DFT (LDA) run on sinoite (disilicon dinitride oxide), at 12 GPa finished: calculated band-gap energy = 5.64 eV
DFT-r2SCAN run on Ca4Cu2Mn9O24 [Cm] finished: calculated band-gap energy = 1.39 eV
r2SCAN+rVV10 run on AgScSe2 [R-3m], no spin finished: calculated band-gap energy = 1.08 eV
DFT-HSE06 run on Pd2TiTe2 [I-42d] finished: calculated band-gap energy = 0.57 eV
DFT-r2SCAN run on NaLi2PdH3 [P4/mmm] finished: calculated band-gap energy = 0.00 eV
r2SCAN+rVV10 run on CsIn2C4 [Pmma] finished: calculated band-gap energy = 0.00 eV
DFT-HSE06 run on KNaSO4 [P3m1] finished: calculated band-gap energy = 7.08 eV
DFT-HSE06 run on NaHoTi2O6 [Pmc21] (remark: 4f levels left out) finished: calculated band-gap energy = 4.55 eV
DD-r2SCANH with spin-orbit coupling run on Ba2BiPaO6 [R-3] finished: calculated band-gap energy = 4.06 eV
HSEsol run on CsCu2Sb [I41/amd] finished: calculated band-gap energy = 1.62 eV
DFT-HSE06 run on RbK5O3 [P4/nmm] finished: calculated band-gap energy = 3.12 eV
DFT-PBE run on HoReB2 [Pnma] (remark: 4f levels left out) finished: calculated band-gap energy = 0.00 eV
DFT-r2SCAN run on K2PdSe2 [Immm] finished: calculated band-gap energy = 1.04 eV
HSE06+D3 run on chalcopyrite CuGaTe2 [I-42d] finished: calculated band-gap energy = 1.58 eV; vs lab value: band gap 1.18 eV (chalcopyrite)
DFT-r2SCAN run on HfBe7 [P-6m2] finished: calculated band-gap energy = 0.00 eV
DFT-HSE06 run on rock-salt LiBr [Fm-3m], at 15 GPa finished: calculated band-gap energy = 6.88 eV; vs lab value: LiBr (rock salt, Fm-3m) at ambient pressure: band gap 7.6 eV (mostly low-temperature values)